Computed values

* Zn<sub>7</sub>MnV<sub>16</sub>O<sub>48</sub>(001) slab [#12]: DFT (r2SCAN) E<sub>surf</sub> 0.67 J/m²
* aluminium molybdate [#14]: DFT (LDA) calculated minimum vertical gap between the valence and conduction bands 3.90 eV
* Co2WSi2 [I4/mmm], (100) surface, 5.3 Å film: hybrid DFT (HSE06) (remark: doubtful: it includes the strain energy of another functional's geometry) E<sub>surf</sub> 2.65 J/m²
* Ba<sub>2</sub>ZnBi<sub>2</sub>(010) with a TiSi<sub>2</sub>(010) [Cmcm] overlayer: r2SCAN+rVV10 minimum atom–atom distance between film and substrate 3.32 Å